Simulation summary

formula & space group & measured & theory & remark & result \\
\hline
intermetallic TiNbIr$_2$ & I4/mmm & - & r²SCAN & - & density 14.11 g/cm³; energy above competing phases 87 meV/atom; cohesive energy 7.05 eV/atom; states at Fermi level 0.82 per eV per atom \\
C14 VBe$_2$ & P6$_3$/mmc & density 3.8 g/cm³ & r²SCAN & - & density 3.94 g/cm³; energy above competing phases -49 meV/atom; cohesive energy 4.33 eV/atom; states at Fermi level 0.53 per eV per atom \\
ScZrTiOs3 & Amm2 & - & r²SCAN & - & density 12.91 g/cm³; energy above competing phases 35 meV/atom; cohesive energy 7.02 eV/atom; states at Fermi level 0.32 per eV per atom \\
a-Si-Al-O-N (cation ratio Si:Al = 59:41, N/(N+O) = 0.39) & - & - & a learned potential & - & density 2.790 g/cm³; number density 83.259 atoms/nm³; mean coordination of the cations 4.114 \\
rock-salt ScBi & Fm-3m & - & r²SCAN+rVV10 & - & density 7.88 g/cm³; energy above competing phases 6 meV/atom; cohesive energy 4.24 eV/atom; states at Fermi level 0.16 per eV per atom \\
Ca2AsF & Pmmn & - & r²SCAN & - & density 3.25 g/cm³; energy above competing phases 34 meV/atom; cohesive energy 4.40 eV/atom \\
a-ZrO (atomic ratio Zr:O = 33.3:66.7) & - & - & r²SCAN+rVV10 & a learned potential made the glass & density 5.54 g/cm³ \\
a-PbGaTeO$_x$ (Pb:Ga:Te = 46:40:14) & - & - & r²SCAN+rVV10 & a learned potential made the glass & density 6.80 g/cm³ \\